When AlB5P6 in Cm is calculated with PET-OMat-S (machine-learned potential), the cell volume is 315.6 Å³ and the number of atoms in the cell is 24.
When CoMg3ZnO5 in Imm2 is calculated with rigid-ion Morse (force field), the unit cell volume is 188.7 Å³, the number of atoms in the cell is 20 and the volume per atom is 9.436 Å³.
We ran MACE-MPA-0 (machine-learned potential) on HfTa in P4/mmm and found that its conventional cell volume is 40.34 Å³ and its number of atoms in the cell is 2.
We ran r²SCAN+rVV10 on CaB2C6 in Cccm and found that its cell volume is 411.1 Å³, its number of formula units Z is 4 and its volume per atom is 11.42 Å³.
When LuPt2Si2 in P4/nmm is calculated with r2SCAN meta-GGA, the unit cell volume (10 atoms) is 167.4 Å³.
We ran EAM (force field) on CuAl3 in R-3m and found that its unit cell volume (hexagonal axes) is 186.4 Å³ and its number of atoms in the cell is 12.
When Mn6Cd2CN in P4/mmm is calculated with DFT (PBE), the conventional cell volume (10 atoms) is 130.0 Å³.
We ran r2SCAN meta-GGA on ordered Mg0.5Zn0.5Se0.75Te0.25 in C2 and found that its volume of the unit cell is 415.5 Å³ and its number of atoms in the cell is 16.
We ran DFT (PBEsol) on Cu2CaGeTe4 in I-4 and found that its cell volume V (Z = 2) is 479.1 Å³.
We ran DFT-LDA on PbSnS2 in Pmm2 and found that its unit cell volume (4 atoms) is 96.20 Å³ and its volume per atom is 24.05 Å³.
When Cd4Bi6ICl in C2 is calculated with DFT (PBE), the volume of the conventional unit cell is 895.1 Å³ and the number of formula units Z is 2.
We ran MACE-MPA-0 (machine-learned potential) on LaNi2PC in Cmcm and found that its unit cell volume is 285.4 Å³, its number of formula units Z is 4 and its volume per atom is 14.27 Å³.
We ran DFT (PBEsol) on CdSnWO6 in P4_2nm and found that its unit cell volume (Z = 2) is 223.1 Å³.
When indium nitride in P6_3/mmc is calculated with r2SCAN meta-GGA, the unit cell volume is 51.86 Å³ and the number of atoms in the cell is 4.
When CrRh3 in Pm-3m is calculated with SevenNet-l3i5 (machine-learned potential), the volume of the unit cell (Z = 1) is 55.23 Å³.
When MoSi5Sn6 in P3m1 is calculated with MACE-MPA-0 (machine-learned potential), the unit cell volume is 331.8 Å³ and the number of formula units Z is 1.